Y2InN3 (space group #139)
functional: PET-OMat-S (machine-learned potential)
unit cell volume: 171.2 Å³
number of formula units Z: 2
volume per atom: 14.27 Å³

LiBePO4 (space group R3)
functional: HSE06
volume of the unit cell (hexagonal axes): 1227 Å³
number of formula units Z: 18

In3AsSb2 (space group #164)
functional: PBEsol
unit cell volume: 155.1 Å³
number of formula units Z: 1

Y2Cu3In (space group #8)
functional: MACE-MPA-0 (machine-learned potential)
unit cell volume (Z = 2): 240.7 Å³
volume per atom: 20.06 Å³

Ir2Ni (space group Immm)
functional: PET-OMAD-S (machine-learned potential)
conventional cell volume (6 atoms): 77.49 Å³
volume per atom: 12.91 Å³

Sr16Nb7VO24N8 (space group #38)
functional: r²SCAN
unit cell volume (112 atoms): 1641 Å³
volume per atom: 14.65 Å³

Li7SbO6 (space group #146)
functional: PET-OMAD-S (machine-learned potential)
volume of the conventional unit cell (hexagonal axes, 42 atoms): 388.6 Å³

ScGa3B3 (space group #160)
functional: PBEsol
remark: doubtful
volume of the conventional unit cell (hexagonal axes, 21 atoms): 343.1 Å³
volume per atom: 16.34 Å³

Bi2Pt2RhTe4 (space group #164)
functional: r2SCAN+rVV10
cell volume (9 atoms): 225.4 Å³
volume per atom: 25.04 Å³

B1 indium phosphide
functional: PBEsol
volume of the unit cell (Z = 4): 162.7 Å³
volume per atom: 20.34 Å³

Tl2TiF6 (space group #164)
functional: PBE0
unit cell volume (Z = 1): 154.7 Å³
volume per atom: 17.19 Å³

strontium thiogallate (SrGa2S4) (space group #97)
functional: LDA
unit cell volume (Z = 2): 309.8 Å³